Simulation summary

r2SCAN meta-GGA gives C₃N₂OZr₆ in C2/m, monoclinic an electrons per atom (filled shells, N 2p) of 4.2 and a band centre from the Fermi level (filled shells, N 2p) of -4.85 eV.
r2SCAN+U gives Al₃BCa₄CrO₁₄Si in P1, triclinic an electrons per atom (filled shells, Al 3p) of 0.7, a band centre from the valence band top (filled shells, Al 3p) of -4.55 eV, an electrons per atom (filled shells, Cr 3d) of 4.0, a band centre from the valence band top (filled shells, Cr 3d) of -3.56 eV, an electrons per atom (filled shells, Si 3p) of 0.9 and a band centre from the valence band top (filled shells, Si 3p) of -5.57 eV.